CdPb₃Se₄ in R-3m by AMSET without the carriers' screening of phonons (r²SCAN's bands fitted to HSE06's, with spin-orbit coupling) => hole mobility at 600 K (AMSET) 63 cm² V⁻¹ s⁻¹, peak thermoelectric power factor (PF) for holes calculated with AMSET at 600 K 3.4 μW/(cm K²), p-type Seebeck coefficient S (10¹⁹ cm⁻³, 600 K, AMSET) 185 μV K⁻¹, ZT_max (p-type, T = 600 K, κph assumed) 0.17, AMSET hole mobility along the second-best axis at 600 K 66 cm² V⁻¹ s⁻¹, polar optical phonon scattering rate of holes in the pure crystal at 600 K 122.8 per ps
La2Zn6Ga3 in P-62m by r2SCAN meta-GGA => single-crystal elastic constant C11 122 GPa, single-crystal elastic constant C12 54.3 GPa, single-crystal elastic constant C13 52.8 GPa, single-crystal elastic constant C33 104 GPa, single-crystal elastic constant C44 36.2 GPa
NiPuC₂(010) slab in Amm2, 9.0 Å film by rVV10 => total magnetic moment per atom 1.38 μB per atom
Ag₃LiSc₄ in P4/mmm by r2SCAN meta-GGA => elastic tensor component C33 84.44 GPa, elastic tensor component C44 39.69 GPa, ν (Hill average) 0.301, polycrystalline longitudinal sound velocity 4.503 km/s, speed of sound (shear waves, polycrystal) 2.403 km/s, Debye temperature from elastic constants 293.6 K
AlRhV₆ in Pm-3 by r2SCAN meta-GGA => R(450 nm) 61 %, R(550 nm) 67 %, R(633 nm) 65 %, R(650 nm) 65 %
Sb2OTe2 in C2/m by r²SCAN+rVV10 => K0 27 GPa
Zr₂Mg₂C in R-3m by r2SCAN meta-GGA => mean atoms-in-molecules (AIM) charge on Mg -0.11 e, mean atoms-in-molecules (AIM) charge on Zr 1.23 e, mean atoms-in-molecules (AIM) charge on C -2.23 e
NiTi₂As in P2₁/m by r2SCAN meta-GGA => mean radius of the first coordination shell around the titanium site 2.749 Å
WPd3 in I4/mmm by DFT (PBEsol) => N(E) within ~0.4 eV of EF 0.641 states/eV per atom
Bi₂Zr₃HfAs₂ in P3m1 by r2SCAN meta-GGA => interband ε2 at 0.5 eV 57, interband ε2 at 0.75 eV 41, interband ε2 at 1 eV 33, interband ε2 at 1.25 eV 27, interband ε2 at 1.5 eV 20, interband ε2 at 2 eV 17
Ca₂BaO₃ in P-3m1, free carriers (electrons) by HSE06 + spin-orbit coupling => largest ratio of power factor to scattering time at 300 K 12 ×10¹⁰ W/(m K² s), largest ratio of power factor to scattering time at 600 K 34 ×10¹⁰ W/(m K² s), largest ratio of power factor to scattering time at 900 K 57 ×10¹⁰ W/(m K² s)
MgFeCrO4 in P4122 by r²SCAN+U => theoretical Eg^dir 1.98 eV
Ba5Ru2O9(O2) in C2/c by r2SCAN meta-GGA => single-crystal elastic constant C44 41.5 GPa, single-crystal elastic constant C55 41.7 GPa, single-crystal elastic constant C66 38.0 GPa, single-crystal elastic constant C15 9.4 GPa, single-crystal elastic constant C25 3.7 GPa, single-crystal elastic constant C35 3.1 GPa
CmPd3 in Pm-3m by r2SCAN meta-GGA => Vzz(Pd) -11.0 ×10²¹ V/m², EFG asymmetry parameter η at the Pd site 0.02, magnitude of CQ(Pd) 176 MHz, highest-frequency Pd NQR line 52.9 MHz
Pb4GaTaO8 in Cmmm, on the lattice of Ba4GaTaO8 by DFT (PBEsol) => me* 0.39 m_e
Cd5SeS4 in R3m by r2SCAN meta-GGA => powder SHG coefficient 14.5 pm/V, maximum second-order NLO coefficient d for co-polarized fundamental and SH waves 21.4 pm/V, Miller's rule coefficient Δ 0.140 pm/V